{"formula": "GaIBr", "sg": "C2/m", "xc": "LDA", "unit cell volume (Z = 4) [Å³]": 401.5}
{"formula": "In7AlAs8", "sg": "Pmm2", "xc": "PET-OMAD-S (machine-learned potential)", "cell volume (16 atoms) [Å³]": 440.6}
{"formula": "CaCu2O3", "sg": "Pmmn", "xc": "optB88-vdW", "unit cell volume [Å³]": 148.1, "number of atoms in the cell": 12, "volume per atom [Å³]": 12.34}
{"formula": "ordered Si0.25Ge0.75S2", "sg": "P1", "xc": "HSE06+D3(BJ)", "volume of the unit cell (12 atoms) [Å³]": 274.4}
{"formula": "VPtAl", "sg": "P63/mmc", "xc": "r2SCAN", "cell volume [Å³]": 88.08, "number of atoms in the cell": 6}
{"formula": "TiNi5", "sg": "Cmmm", "xc": "HSE06", "unit-cell volume (12 atoms) [Å³]": 132.7}
{"formula": "Ni3PdBe4", "sg": "Im-3m", "xc": "r2SCAN", "volume of the conventional unit cell (16 atoms) [Å³]": 149.8, "volume per atom [Å³]": 9.360}
{"formula": "Fe11Ti4O24", "sg": "Cc", "xc": "r2SCAN+U", "unit cell volume [Å³]": 1700, "number of atoms in the cell": 156, "volume per atom [Å³]": 10.90}
{"formula": "Li8SnO6", "sg": "P63cm", "xc": "MACE-MPA-0 (machine-learned potential)", "unit cell volume (30 atoms) [Å³]": 312.4}
{"formula": "Ti2GeO", "sg": "Cmmm", "xc": "PBEsol", "unit cell volume [Å³]": 112.3, "number of atoms in the cell": 8}
{"formula": "Mn3SeS2", "sg": "Immm", "xc": "r2SCAN+rVV10", "cell volume (Z = 2) [Å³]": 214.7}
{"formula": "Sr2MgNi4Ge3", "sg": "P-4m2", "xc": "r2SCAN", "volume of the conventional unit cell (10 atoms) [Å³]": 176.9}